Calculated properties

- Zn₃Zr₂Y₃ in Immm: r²SCAN electronic density of states at the Fermi level N(EF) 0.71 per eV per atom
- Al₆RhTi in P4/mmm: rMS-RPBEl calculated band gap 0.0 eV
- FeSi₄P₄ in P1, H at an interstitial site (Hᵢ), growth conditions most conducive to defect formation: r²SCAN with HSE06 band edges formation energy at the VBM for charge state +1 0.11 eV, formation energy at the VBM for charge state -1 3.25 eV
- amorphous Mo–W–Ni–Si alloy (38 at.% Mo, 18 at.% W, 13 at.% Ni and 31 at.% Si): r²SCAN (remark: a learned potential made the glass) ρKG(300 K) 184 μΩ-cm
- RhGaF₆ in C2/m: r²SCAN+rVV10 shifted to the HSE06 gap photon energy at which the direct absorption coefficient reaches 1 μm⁻¹ 4.37 eV, calculated onset energy in excess of the band gap Eg 0.25 eV, photon energy at which the direct absorption coefficient reaches 10 μm⁻¹ 4.79 eV, α_direct at λ = 589 nm 0.00 per μm, ideal solar cell efficiency for a 0.5 μm thick absorber with direct absorption only 0.0 %
- Ti₂GeN in P6₃/mmc: r²SCAN bulk modulus 180 GPa
- LiGe₂P₃ in Cmc2₁: HSE06 net magnetic moment μ 0.0 Bohr magnetons per atom
- LaCo3Sn2 in P63/mmc: r²SCAN electronic density of states at the Fermi level N(EF) 0.76 per eV per atom
- Ga3Se2 in R-3m: SevenNet-0 (machine-learned potential) (remark: doubtful: it relaxed to a cell whose proportions differ from the given one's by over 8%) formation energy per atom -0.3 eV per atom
- PtFe₃ in Immm: r²SCAN density ρ 11.7 g/cm3
- NbGaMnO₆ in P4₂nm, temperature: 300 K: r²SCAN+U frequency ω at which the normalized cumulative κL of 100 nm grains reaches 50% 114 cm^-1, frequency ω at which the normalized cumulative κL of 100 nm grains reaches 90% 275 cm^-1
- AlAgGeSe₄ in I4̄: WC formation energy per atom -0.4 eV per atom
- CsSm2AgS4 in Cmcm: r²SCAN+rVV10 DOS-weighted average of E − E_VBM over occupied S 3p states -2.21 eV
- AlY₃O₆ in R3̄: r²SCAN static dielectric constant ε0 12
- CsGdBeS3 in Cmcm: HSE06 calculated band gap 3.5 eV
- Zr₂YN₃ in P3̄m1: r²SCAN density ρ 6.79 g/cm3, energy above the lowest-energy combination of other phases 10 meV atom⁻¹, cohesive energy of the solid 6.94 eV per atom, DOS at EF 0.26 per eV per atom